Computed values

Q: What does r2SCAN+U give for BaY2NiO5 (Immm)?
A: The conduction-band density-of-states effective mass is 0.79 m_0, the conduction band effective density of states Nc at 300 K is 1.8e+19 cm⁻³, the energy offset of the next same-spin conduction band is 0.72 eV, the effective mass of holes is 1.6 m_0, the effective hole mass for density of states calculations is 2.5 m_0 and the valence band effective density of states Nv at 300 K is 1e+20 cm⁻³.

Q: What does r2SCAN+U give for K2LiCeCl6 (P21/c)?
A: The conduction-band density-of-states effective mass is 30 m_0, the conduction band effective density of states Nc at 300 K is 4.1e+21 cm⁻³, the energy offset of the next same-spin conduction band is 0.00 eV, the ΔE from CBM to opposite-spin CBM is 0.84 eV, the effective hole mass for density of states calculations is 26 m_0 and the valence band effective density of states Nv at 300 K is 3.4e+21 cm⁻³.

Q: What does r2SCAN give for triclinic Na₆(AsF₆)F₆ (P1̄)?
A: The conduction-band density-of-states effective mass is 20 m_0, the conduction band effective density of states Nc at 300 K is 2.3e+21 cm⁻³, the energy offset of the next same-spin conduction band is 3.51 eV, the ΔE from CBM to opposite-spin CBM is 3.53 eV, the effective hole mass for density of states calculations is 22 m_0 and the valence band effective density of states Nv at 300 K is 2.5e+21 cm⁻³.

Q: What does r2SCAN+rVV10 give for monoclinic Rb₂CePuS₄ (P2/m)?
A: The conduction-band density-of-states effective mass is 7.1 m_0, the conduction band effective density of states Nc at 300 K is 4.8e+20 cm⁻³, the energy offset of the next same-spin conduction band is 0.00 eV, the ΔE from CBM to opposite-spin CBM is 0.62 eV, the effective hole mass for density of states calculations is 15 m_0 and the valence band effective density of states Nv at 300 K is 1.4e+21 cm⁻³.

Q: What does r2SCAN+rVV10 give for rhombohedral Cs₂ClF (R3̄m)?
A: The conduction-band density-of-states effective mass is 0.43 m_0, the conduction band effective density of states Nc at 300 K is 7.1e+18 cm⁻³, the ΔE to next CB is 0.98 eV, the effective mass of holes is 8.7 m_0, the effective hole mass for density of states calculations is 17 m_0 and the valence band effective density of states Nv at 300 K is 1.7e+21 cm⁻³.

Q: What does r2SCAN+U give for monoclinic V₅O₁₂ (P2₁/c)?
A: The conduction-band density-of-states effective mass is 3.3 m_0, the conduction band effective density of states Nc at 300 K is 1.5e+20 cm⁻³, the energy offset of the next same-spin conduction band is 0.00 eV, the ΔE from CBM to opposite-spin CBM is 0.09 eV, the effective mass of holes is 9.6 m_0 and the effective hole mass for density of states calculations is 7.4 m_0.

Task: estimate the r2SCAN result for monoclinic LaCu₂O₄ (C2/c).
Answer: conduction-band density-of-states effective mass 1.9 m_0, conduction band effective density of states Nc at 300 K 6.5e+19 cm⁻³, energy offset of the next same-spin conduction band 0.45 eV, effective mass of holes 4.4 m_0, effective hole mass for density of states calculations 5.4 m_0 and valence band effective density of states Nv at 300 K 3.1e+20 cm⁻³

Q: What does r2SCAN give for tetragonal Cu₂ZnSiSe₄ (I4̄)?
A: The conduction-band density-of-states effective mass is 0.14 m_0, the conduction band effective density of states Nc at 300 K is 1.3e+18 cm⁻³, the ΔE to next CB is 0.82 eV, the effective mass of holes is 0.89 m_0, the effective hole mass for density of states calculations is 1.5 m_0 and the valence band effective density of states Nv at 300 K is 4.6e+19 cm⁻³.

Task: estimate the r2SCAN result for rhombohedral Ba₉Y₂Si₆O₂₄ (R3̄).
Answer: conduction-band density-of-states effective mass 0.54 m_0, conduction band effective density of states Nc at 300 K 9.9e+18 cm⁻³, ΔE to next CB 0.08 eV, effective mass of holes 12 m_0, effective hole mass for density of states calculations 15 m_0 and valence band effective density of states Nv at 300 K 1.5e+21 cm⁻³

Q: What does r2SCAN give for monoclinic K₃NaMg₂Sn₂ (Pm)?
A: The conduction-band density-of-states effective mass is 0.58 m_0, the conduction band effective density of states Nc at 300 K is 1.1e+19 cm⁻³, the ΔE to next CB is 0.17 eV, the effective mass of holes is 0.83 m_0, the effective hole mass for density of states calculations is 1.1 m_0 and the valence band effective density of states Nv at 300 K is 2.9e+19 cm⁻³.

Task: estimate the r2SCAN result for Ba4Ce3O10 (I4/mmm).
Answer: conduction-band density-of-states effective mass 43 m_0, conduction band effective density of states Nc at 300 K 7.1e+21 cm⁻³, ΔE to next CB 0.00 eV, effective mass of holes 4.7 m_0, effective hole mass for density of states calculations 11 m_0 and valence band effective density of states Nv at 300 K 8.6e+20 cm⁻³

Task: estimate the r2SCAN+rVV10 result for rhombohedral YInSe₃ (R3m).
Answer: conduction-band density-of-states effective mass 0.20 m_0, conduction band effective density of states Nc at 300 K 2.2e+18 cm⁻³, ΔE to next CB 2.40 eV, effective mass of holes 0.95 m_0, effective hole mass for density of states calculations 1.9 m_0 and valence band effective density of states Nv at 300 K 6.6e+19 cm⁻³

Q: What does r2SCAN+rVV10 give for C13H14N2O4S2 (P21)?
A: The conduction-band density-of-states effective mass is 5.2 m_0, the conduction band effective density of states Nc at 300 K is 3e+20 cm⁻³, the ΔE to next CB is 0.00 eV, the effective mass of holes is 4.4 m_0, the effective hole mass for density of states calculations is 9.2 m_0 and the valence band effective density of states Nv at 300 K is 7e+20 cm⁻³.

Q: What does r2SCAN+U give for trigonal KPbCrF₆ (P3̄1c)?
A: The conduction-band density-of-states effective mass is 2.3 m_0, the conduction band effective density of states Nc at 300 K is 8.8e+19 cm⁻³, the energy offset of the next same-spin conduction band is 0.15 eV, the ΔE from CBM to opposite-spin CBM is 0.13 eV, the effective mass of holes is 5.3 m_0 and the effective hole mass for density of states calculations is 4.1 m_0.

Q: What does r2SCAN give for orthorhombic Li₄NI (Pbcm)?
A: The conduction-band density-of-states effective mass is 0.35 m_0, the conduction band effective density of states Nc at 300 K is 5.3e+18 cm⁻³, the ΔE to next CB is 0.63 eV, the effective mass of holes is 3.8 m_0, the effective hole mass for density of states calculations is 5.9 m_0 and the valence band effective density of states Nv at 300 K is 3.6e+20 cm⁻³.

Task: estimate the r2SCAN+rVV10 result for trigonal NaMgSbCl₆ (P3̄1c).
Answer: conduction-band density-of-states effective mass 2.0 m_0, conduction band effective density of states Nc at 300 K 7.2e+19 cm⁻³, ΔE to next CB 0.00 eV, effective mass of holes 7.5 m_0, effective hole mass for density of states calculations 17 m_0 and valence band effective density of states Nv at 300 K 1.8e+21 cm⁻³